formula & symmetry & case & theory & acceptor level above the VBM [eV] & deepest defect level measured from the nearest band edge [eV] \\
\hline
Sr$_6$CaSn(BO$_3$)$_6$ & R-3, No. 148 & interstitial Cl & r2SCAN, against HSE06's band edges & 2.15 & 2.15 \\